Task: estimate the PET-OMat-S (machine-learned potential) result for PtGe (space group P63/mmc).
Answer: unit cell volume (Z = 2) 70.73 Å³ and volume per atom 17.68 Å³

Task: estimate the HSE06+D3 result for Cs2AgSbCl6 double perovskite (space group Fm-3m).
Answer: unit-cell volume 1193 Å³, number of atoms in the cell 40 and volume per atom 29.83 Å³

Q: What does rigid-ion Morse (force field) give for κ-Al2O3?
A: The unit cell volume is 346.9 Å³, the number of atoms in the cell is 40 and the volume per atom is 8.673 Å³.

Q: What does PET-OMat-S (machine-learned potential) give for orthorhombic Zr2CoSi2 (space group Immm, #71)?
A: The volume of the unit cell is 159.8 Å³, the number of formula units Z is 2 and the volume per atom is 15.98 Å³.